Calculated properties

Compound, Space group, Case, Theory, Calculated bandgap energy [eV], measured
KHI2, "I4/mcm, tetragonal", -, hybrid DFT (HSE06), 4.69, -
CuAu-ordered GaAlAs2, "P-4m2, tetragonal", uniaxially strained by -1.2% along [001], PW91+SOC, 0.98, -
K2NiCl6, "Fm-3m, cubic", -, an optimally tuned hybrid, 2.35, -
NaCl-type strontium selenide, -, -, HSE06@PBE, 3.09, "optical gap = 3.73 eV (NaCl type, 300 K, absorption edge)"